DFT results

Ag₂AlBS₄ [I4̄], Mg_Al defect, growth conditions most conducive to defect formation by r2SCAN with HSE06 band edges → formation energy with Fermi level at valence band top (charge 0) 1.17 eV, formation energy with Fermi level at valence band top (charge -1) 1.40 eV
CaAg₂O₄ [I4₁/a], V_Ca defect, atomic chemical potentials pinned by the products of host decomposition by r2SCAN with HSE06 band edges → formation energy with Fermi level at valence band top (charge -2) 8.15 eV
ZnAlAsSe [R3m], V_Zn defect, growth conditions most conducive to defect formation by r2SCAN with HSE06 band edges (remark: further charges may be stable) → formation energy with Fermi level at valence band top (charge -1) 2.41 eV, formation energy with Fermi level at valence band top (charge -2) 3.71 eV
In7GaO12 [C2/c], N on O's site, site 8f at 0.1 0.13 0.74, in the growth that favours it most by r2SCAN with HSE06 band edges → formation energy with Fermi level at valence band top (charge +3) -0.82 eV, formation energy with Fermi level at valence band top (charge +2) 0.33 eV, formation energy with Fermi level at valence band top (charge 0) 2.90 eV, formation energy with Fermi level at valence band top (charge -1) 4.81 eV
SrBe₂N₂ [I4/mcm], V_N defect, growth conditions most conducive to defect formation by r2SCAN with HSE06 band edges (remark: further charges may be stable) → formation energy with Fermi level at valence band top (charge +3) -2.60 eV, formation energy with Fermi level at valence band top (charge +2) -2.09 eV, formation energy with Fermi level at valence band top (charge +1) -0.96 eV, formation energy with Fermi level at valence band top (charge 0) 2.07 eV
cubic BaF₂ [Fm3̄m], Na_Ba defect, growth conditions most conducive to defect formation by r2SCAN with HSE06 band edges (remark: further charges may be stable) → formation energy with Fermi level at valence band top (charge -1) 3.65 eV
InAlN2 [Pna21], Sn on In's site, in equilibrium with the phases into which the crystal would decompose by r2SCAN with HSE06 band edges → formation energy with Fermi level at valence band top (charge +1) -1.81 eV, formation energy with Fermi level at valence band top (charge 0) 0.93 eV
CaCu₂O₄ [I4₁/a], V_Ca defect, atomic chemical potentials pinned by the products of host decomposition by r2SCAN with HSE06 band edges → formation energy with Fermi level at valence band top (charge +2) 4.57 eV, formation energy with Fermi level at valence band top (charge -2) 8.22 eV
BaNb₂O₄ [Pbcm], V_O defect, Wyckoff position 4d (0.48, 0.65, 0.25), growth conditions most favorable for the defect by r2SCAN with HSE06 band edges → formation energy with Fermi level at valence band top (charge 0) 1.21 eV, formation energy with Fermi level at valence band top (charge -1) 2.19 eV, formation energy with Fermi level at valence band top (charge -2) 4.18 eV
YBO₂Se [Cmc2₁], F_O defect, 4a site, fractional coordinates 0, 0.12, 0.52, growth limit where the defect forms most readily by r2SCAN with HSE06 band edges → formation energy with Fermi level at valence band top (charge +1) -0.05 eV, formation energy with Fermi level at valence band top (charge 0) 2.54 eV, formation energy with Fermi level at valence band top (charge -1) 5.43 eV
SrLa₂O₄ [Fd3̄m], Zr_La defect, growth conditions most conducive to defect formation by r2SCAN with HSE06 band edges (remark: further charges may be stable) → formation energy with Fermi level at valence band top (charge +1) -3.83 eV
alpha-AgSbS₂ [C2/c], F_S defect, 8f (0.14, 0.15, 0.7), growth conditions giving the lowest defect formation energy by r2SCAN with HSE06 band edges → formation energy with Fermi level at valence band top (charge +1) -0.32 eV, formation energy with Fermi level at valence band top (charge -1) 2.41 eV